formula & symmetry & method & single-axis rms displacement u_rms (Bi, 0 K) [angstrom] & single-axis rms displacement u_rms (Si, 0 K) [angstrom] & single-axis rms displacement u_rms (O, 0 K) [angstrom] \\
\hline
Bi12SiO20 & I23 & r2SCAN & 0.034 & 0.046 & 0.063 \\